Simulation summary

Within HSE06 hybrid DFT, Mg2PoS (I-42d) is found to have a calculated minimum vertical gap between the valence and conduction bands of 2.40 eV, a bandgap calculated with spin–orbit coupling (SOC) of 1.97 eV and a calculated smallest direct gap including spin–orbit coupling (SOC) of 1.97 eV.

Within r2SCAN meta-GGA, Ca2Y2Pt3 (R-3m) is found to have an Y 4d electron count per atom (filled states) of 2.1, a centre of gravity of the occupied Y 4d states with respect to the Fermi energy of -2.74 eV, a Pt 5d electron count per atom (filled states) of 9.2 and a centre of gravity of the occupied Pt 5d states with respect to the Fermi energy of -3.31 eV.

PdNiF6 (R-3) was studied in HSE06 hybrid DFT, where its total magnetic moment per atom equals 0.25 μB/atom. Experimentally, it has a saturation moment per atom of 0.177 μB (LiSbF6 type, 4.2 K, magnetization vs 1/H).

Within r2SCAN+rVV10 with HSE06 band edges, InOBr/PtTeSe bilayer is found to have a band offset CBM(top layer) − CBM(bottom layer) of 0.255 eV.